1. BaGaAlTe4 (barium gallium aluminum telluride) (P4/nbm), substitutional Si impurity at the Ga site (Si(Ga)), under the most favorable growth conditions for the defect: r2SCAN+rVV10 with HSE06 band edges defect formation energy at mid-gap 0.14 eV
2. BiSb3Te6 (Cm), vacant Sb site (Va(Sb)), lattice site 2a (0.19 0 0.4), growth environment most favourable for its incorporation: r2SCAN+rVV10 with HSE06 band edges defect formation energy at mid-gap 0.18 eV
3. MgCrO4 (magnesium chromium oxide) (Cmcm), vacant Mg site (Va(Mg)), in equilibrium with the competing phases the host would decompose into: r2SCAN with HSE06 band edges (remark: further charges may be stable) defect formation energy at mid-gap 4.15 eV
4. La2Si2O7 (P1), substitutional P impurity at the Si site (P(Si)), lattice site 1a (0.46 0.87 0.05), growth environment most favourable for its incorporation: r2SCAN with HSE06 band edges defect formation energy at mid-gap -0.12 eV
5. Cs2Rb3Br5 (cesium rubidium bromide) (C2/m), vacant Br site (Va(Br)), 2d site at (0, 0.5, 0.5), at the chemical potential limit giving the lowest defect formation energy: r2SCAN+rVV10 with HSE06 band edges defect formation energy at mid-gap -1.94 eV
6. NASICON-type NaHf2(AsO4)3, H interstitial defect (H(i)), under the most favorable growth conditions for the defect: r2SCAN with HSE06 band edges defect formation energy at mid-gap 0.97 eV
7. AgCuS (silver copper sulfide) (Pnma), substitutional Mg impurity at the Cu site (Mg(Cu)), under the most favorable growth conditions for the defect: r2SCAN with HSE06 band edges (remark: further charges may be stable) defect formation energy at mid-gap 1.55 eV
8. K4Ru2OCl10 (I4/mmm), substitutional F impurity at the O site (F(O)), in equilibrium with the competing phases the host would decompose into: r2SCAN+rVV10 with HSE06 band edges defect formation energy at mid-gap -0.23 eV